## Zn4S2SeTe (space group C2/m)
DFT-PBEsol results
conventional cell volume (16 atoms): 291.1 Å³